At the r2SCAN+rVV10 level, the Na-Ba-Bi compound NaBaBi [P-62m] shows a formation energy from the elements of -0.97 eV per atom. At the r2SCAN meta-GGA level, cesium manganese chloride (CsMnCl3) [R-3m] shows a calculated smallest direct gap of 3.48 eV. According to SevenNet-0 (machine-learned potential), VTa2CN2 [P3m1] has a bulk modulus K of 273 GPa. According to r2SCAN meta-GGA, cesium barium tantalum sulfide (CsBaTa2S6) [Cm] has a net spin moment of 0.00 Bohr magnetons per atom. According to GGA-PBE, lanthanum yttrium aluminum oxide (LaYAl2O6) [P21/m] has a calculated band gap of 4.69 eV. According to GGA-PBEsol, SrMgO2 [P4/mmm] (remark: doubtful: the cell and its end members may not have kept one structure) has a mixing enthalpy with respect to Fm-3m SrO and Fm-3m MgO of 358.7 meV per atom. According to r2SCAN meta-GGA, the Pd-Cu-Al compound PdCu4Al2 [R-3m] has a ρ_calc of 7.75 g/cc, an energy relative to the most stable decomposition products of 55 meV per atom, an atomization energy per atom of 4.16 eV per atom and a DOS(EF) of 0.29 per eV per atom. According to r2SCAN meta-GGA, Fe2N2H6Se3 [R32] has a ρ_calc of 2.90 g/cc and an atomization energy per atom of 3.47 eV per atom.